K2Tl3NpS6 in C2/m by r2SCAN shifted to the HSE06 gap+SOC -> long-wavelength refractive index 2.73, high-frequency dielectric constant ε_∞ 7.48, 589 nm refractive index 3.08, Δn(λ → ∞) 0.443, optical birefringence at 589 nm 0.427, direct optical absorption onset E_onset at 1 μm⁻¹ 1.57 eV
CoPtNi2 in P4/mmm by SevenNet-0 (machine-learned potential) -> frequency of the lowest Γ-point optical mode (negative values denote imaginary frequencies) 109.2 cm^-1